Computed values

ZnAuAgSiS₄ (I4̄, no. 82), biaxially strained by -1% in the (001) plane by HSE06 -> perpendicular strain ε_⊥ along the (001) normal 1.177 %
Ga₂Rb₂SiGe (P6̄m2, no. 187), biaxially strained by +3% in the (0001) plane by LDA -> lowest optical phonon frequency at Γ (imaginary shown as negative) 46.89 cm⁻¹